{"compound": "monoclinic magnesium molybdate (010) on a monoclinic bismuth vanadate (11-1) substrate", "method": "r2SCAN+rVV10", "separation work [J/m^2]": 0.368, "smallest cross-interface atomic separation [angstrom]": 2.04, "interface dipole [eV]": 0.514}
{"compound": "hexagonal tungsten carbide (10-10) on an orthorhombic germanium selenide (100) substrate, lattice match 2", "method": "r2SCAN+rVV10", "remark": "this method failed a lab check: work of separation", "separation work [J/m^2]": 1.25}
{"compound": "fcc silver (111) on a hexagonal Ta₄AlC₃ (0001) substrate", "method": "r2SCAN+rVV10", "separation work [J/m^2]": 3.17, "smallest cross-interface atomic separation [angstrom]": 2.74, "contact potential difference Φ(Ag) − Φ(Ta₄AlC₃) [eV]": -0.234}
{"compound": "hexagonal tungsten carbide (10-10) on a titanium disilicide (111) (Fddd) substrate, lattice match 2", "method": "r2SCAN+rVV10", "separation work [J/m^2]": 3.02, "smallest cross-interface atomic separation [angstrom]": 1.78, "contact potential difference Φ(WC) − Φ(TiSi₂) [eV]": 0.861}
{"compound": "Pmc21 ScAlN2(110) [wurtzite (10-10)] on F-43m AlP(110)", "method": "r2SCAN+rVV10", "separation work [J/m^2]": 1.41, "smallest cross-interface atomic separation [angstrom]": 1.75, "interface dipole [eV]": -2.23}
{"compound": "monoclinic Ta₂Te₃ (20-1) on a cubic yttrium nitride (100) substrate", "method": "r2SCAN+rVV10", "remark": "this method failed a lab check: work of separation", "separation work [J/m^2]": 0.55}
{"compound": "rhombohedral Bi₂Te₂Se (0001) on a cubic indium arsenide (111)A substrate", "method": "r2SCAN+rVV10", "separation work [J/m^2]": 0.38, "smallest cross-interface atomic separation [angstrom]": 3.19}
{"compound": "monoclinic tantalum ditelluride (20-1) on a wurtz-stannite Cu₂MgSiS₄ (010) substrate", "method": "r2SCAN+rVV10", "remark": "this method failed a lab check: work of separation", "separation work [J/m^2]": 0.33}
{"compound": "orthorhombic molybdenum trioxide (100) on an orthorhombic cesium peroxide (011) substrate", "method": "r2SCAN+rVV10", "separation work [J/m^2]": 0.779, "smallest cross-interface atomic separation [angstrom]": 2.98, "interface dipole [eV]": 4.70}
{"compound": "Pm-3m ScPt3(111) on P63/mmc MoS2(0001)", "method": "r2SCAN+rVV10", "remark": "this method failed a lab check: work of separation", "separation work [J/m^2]": 1.21}
{"compound": "eulytite-type bismuth germanate (100) on an orthorhombic GeAsSe (001) substrate", "method": "r2SCAN+rVV10", "separation work [J/m^2]": 0.155, "smallest cross-interface atomic separation [angstrom]": 1.76}
{"compound": "P4/mmm TiAl(110) on Fm-3m MgO(100)", "method": "r2SCAN+rVV10", "remark": "this method failed a lab check: work of separation", "separation work [J/m^2]": 0.645}